| compound | space group | theory | result |
|---|---|---|---|
| Fe3Rh | Fm-3m | DFT (r2SCAN) | unit cell volume 201.4 Å³; number of formula units Z 4 |
| Nb3S5 | P1, no. 1 | DFT (PBEsol) | unit cell volume (Z = 2) 281.4 Å³ |
| NbRuSr2O6 | P4/mmm, no. 123 | DFT (PBEsol) | unit cell volume (Z = 1) 125.0 Å³ |
| wurtzite CdSe | P6_3mc, no. 186 | revPBE+D3(BJ) | unit cell volume 114.3 Å³; number of atoms in the cell 4; volume per atom 28.59 Å³ |